- Y5Ti3Sb8 in R-3m: MACE-MPA-0 (machine-learned potential) single-crystal elastic constant C44 53.96 GPa, VRH Poisson's ratio 0.254, longitudinal wave speed c_L in a polycrystal 4.299 km s⁻¹, speed of sound (shear waves, polycrystal) 2.469 km s⁻¹, Debye temperature from elastic constants 273.1 K